Simulation summary

Calculations on rocksalt strontia with SevenNet-0 (machine-learned potential) yield a cell volume (Z = 4) of 141.3 Å³ and a volume per atom of 17.66 Å³.
With MACE-MPA-0 (machine-learned potential), we obtain for Li2ZnSiSe2S2 (C2) a cell volume of 343.2 Å³ and a number of atoms in the cell of 16.
With PBEsol, we obtain for MgZrCd (P4/nmm) a cell volume (6 atoms) of 126.7 Å³.
With optB88-vdW, we obtain for NaCl-type hafnium monocarbide a cell volume (8 atoms) of 100.4 Å³ and a volume per atom of 12.55 Å³.
Calculations on wurtzite MnO (P63mc) with r2SCAN+U yield a cell volume (Z = 2) of 53.20 Å³.
With SevenNet-l3i5 (machine-learned potential), we obtain for InPS2 (P-6m2) a cell volume of 82.43 Å³ and a number of formula units Z of 1.
With PBEsol, we obtain for Pb4SnS4Te (I4mm) a cell volume (Z = 2) of 553.7 Å³ and a volume per atom of 27.68 Å³.
With HSEsol, we obtain for Eu2PtCuAl4 (Amm2) a cell volume (Z = 2) of 328.9 Å³.
Calculations on Ta6CuPd3 (Amm2) with EAM (force field) yield a cell volume (Z = 2) of 340.2 Å³.
With EAM (force field), we obtain for Pt2Cu7 (Immm) a cell volume (18 atoms) of 222.0 Å³ and a volume per atom of 12.33 Å³.
With PET-MAD-S 1.6 (machine-learned potential), we obtain for Pt3Sn (Fm-3m) a cell volume of 263.2 Å³, a number of formula units Z of 4 and a volume per atom of 16.45 Å³.
Calculations on RuBe2H6 (R-3) with r2SCAN yield a cell volume (hexagonal axes) of 208.4 Å³ and a number of formula units Z of 3.
With HSE06, we obtain for ZnAl2SiN4 (I-42m) a cell volume (16 atoms) of 165.0 Å³ and a volume per atom of 10.31 Å³.
Calculations on ZnGePAs (R3m) with r2SCAN yield a cell volume (hexagonal axes, Z = 3) of 256.7 Å³.
Calculations on Hg2Cu3 (C2/m) with BEEF-vdW yield a cell volume of 168.8 Å³ and a number of atoms in the cell of 10.
Calculations on ordered Zr0.5Ti0.5O2 (Pmn21) with PBEsol yield a cell volume of 225.5 Å³ and a number of atoms in the cell of 12.
With r2SCAN+U, we obtain for MnFeO2 (C2/m) a cell volume of 85.12 Å³ and a number of atoms in the cell of 8.
With PBEsol, we obtain for Sr2AgAs (R-3m) a cell volume (hexagonal axes, 12 atoms) of 392.7 Å³.
With AM05, we obtain for W9Zr (P-6m2) a cell volume of 165.2 Å³, a number of atoms in the cell of 10 and a volume per atom of 16.52 Å³.
Calculations on rocksalt tantalum monocarbide with LDA yield a cell volume (Z = 4) of 85.99 Å³.
Calculations on NaAgO (P4/nmm) with PBEsol yield a cell volume of 86.91 Å³, a number of atoms in the cell of 6 and a volume per atom of 14.48 Å³.
Calculations on perovskite bismuth indate (Pna21) with PBEsol yield a cell volume (20 atoms) of 279.7 Å³.
With PET-OMAD-S (machine-learned potential), we obtain for Ag3NbS4 (I-43m) a cell volume (16 atoms) of 291.5 Å³ and a volume per atom of 18.22 Å³.
Calculations on RuNi3Ge2 (P4mm) with PBEsol yield a cell volume of 74.27 Å³, a number of formula units Z of 1 and a volume per atom of 12.38 Å³.